DFT results

Formula; Symmetry; Theory; Result
tetragonal Zr2Cd; I4/mmm; PET-OMAD-S (machine-learned potential); "cell volume V (Z = 2) 127.8 Å³; volume per atom 21.29 Å³"
monoclinic Mg2Zn2STe2Se; Pm; DFT (PBEsol); "cell volume 210.6 Å³; number of atoms in the cell 8"